Within SOGGA, Bi2CaO4 (space group No. 43) (remark: doubtful: it includes the strain energy of another functional's geometry) is found to have a ΔEf of -1.7 eV/atom. Within r²SCAN, cubic zirconium monocarbide (+1% uniaxial strain along [111]) is found to have a cell length a of 4.721 Å, a ρ of 6.518 g/cm3, a mean nearest-neighbour distance of 2.360 Å, a minimum distance from C to its nearest neighbors of 2.360 Å, a maximum distance from C to its first-shell neighbors of 2.360 Å and a mean strain normal to the load axis of -0.202 %. When unstrained ZrC (Fm-3m) is measured, the density is 6730 kg/m³. When unstrained ZrC (NaCl type, Fm-3m) is measured, a = 4.687 Å. Within r²SCAN, Ca6InMg (space group No. 139) is found to have an absorption cross section per unit volume of a small sphere in water from 400 to 700 nm of 49 μm²/μm³ and an absorption cross section per unit volume of a small sphere in water from 700 to 1350 nm of 5.1 μm²/μm³. Gd7LuO12 (space group No. 24) was studied in r2SCAN shifted to the HSE06 gap, where its photon energy hν at the 1 per micron onset of direct absorption equals 5.30 eV, its calculated absorption onset relative to the band gap equals 0.10 eV, its photon energy hν at the 10 per micron onset of direct absorption equals 5.92 eV, its direct absorption coefficient at 589 nm equals 0.00 per μm and its maximum theoretical PV efficiency for a 0.5-micrometer-thick absorber (direct absorption only) equals 0.0 %. Within HSE06, diffusion of interstitial gold in polar orthorhombic hafnia (space group No. 29) (charge state +3) is found to have a ΔEm ([0 0 1] direction) of 2.27 eV. YNb2O5N (space group P1) was studied in r²SCAN, where its E_hull equals 73 meV atom⁻¹, its cohesive energy of the solid equals 6.90 eV/atom and its ρ equals 5.53 g/cm3. Within r2SCAN+U, a (021)-oriented Mn2Nb2O7 surface (space group No. 12) (top layer O, then O, from the bulk band edges) is found to have a surface electron affinity of 4.4 eV. AgAu8In2 (space group No. 71) was studied in PET-MAD-S 1.6 (machine-learned potential), where its B0 equals 98 GPa. CB electrons in Ba(ClO3)2·H2O (space group No. 15) was studied in HSE06 + spin-orbit coupling, where its maximum power factor per unit relaxation time (PF/τ) at 300 K equals 16 ×10¹⁰ W/(m K² s), its maximum power factor per unit relaxation time (PF/τ) at 600 K equals 28 ×10¹⁰ W/(m K² s) and its maximum power factor per unit relaxation time (PF/τ) at 900 K equals 33 ×10¹⁰ W/(m K² s). the LiB3O5(100) [Pna2_1]/AlNbO4(110) [C2/m] heterojunction was studied in r2SCAN+rVV10 with HSE06 band edges, where its Ev(LiB3O5) - Ev(AlNbO4) equals -0.334 eV and its Ec(LiB3O5) - Ec(AlNbO4) equals 2.97 eV. Within r2SCAN+rVV10, amorphous Al56Si30La14 oxide (remark: a learned potential made the glass) is found to have a mass density of 3.518 g/cm3, a Young modulus of 102.461 GPa, an average cation CN of 4.717, a mean nearest-neighbour bond distance of 1.923 Å and an energy of formation of -3.216 eV/atom. CGeLaRu2 (space group No. 63) was studied in r²SCAN, where its wavelength of the dip in reflectivity equals 550 nm and its reflectivity at the dip wavelength equals 45 %. Within r²SCAN, PbFCl-type praseodymium oxychloride (at 300 K) is found to have a median mean free path of heat-carrying phonons of 11 nm, a median vg of heat-carrying phonons of 2.5 km s⁻¹ and a median lifetime of heat-carrying phonons of 5.2 ps. Within r²SCAN, TiNbB3 (space group Cmcm) is found to have a plasma frequency of 3.94 eV, an RMS Fermi velocity of 6.30 ×10⁵ m/s, a ρ0 × λ of 21.3 ×10⁻¹⁶ Ω m², a minimum plasma frequency of 3.66 eV, a largest principal plasma frequency of 4.26 eV and a ρλ along the most favorable axis of 18.5 ×10⁻¹⁶ Ω m². Cu2NiZn (space group No. 123) was studied in r²SCAN, where its scattering efficiency of the strongest Raman-active phonon equals 0 ×10⁻⁹ per cm per sr and its Raman scattering efficiency dS/dΩ summed over all modes equals 0 ×10⁻⁹ per cm per sr. Ac2HgOsO8 (space group C2/m) was studied in r²SCAN, where its average volume of mercury atoms by Bader partitioning equals 24.5 Å3, its average volume of actinium atoms by Bader partitioning equals 21.8 Å3, its average volume of osmium atoms by Bader partitioning equals 8.8 Å3 and its average volume of oxygen atoms by Bader partitioning equals 14.4 Å3.